First-principles data

We ran DFT (r2SCAN) on Pt (#139) and found that its conventional cell volume (2 atoms) is 31.02 Å³.

We ran MACE-MPA-0+D3(BJ) (machine-learned potential) on LaAlO3 (lanthanum aluminum oxide) (#140) and found that its conventional cell volume is 218.7 Å³ and its number of formula units Z is 4.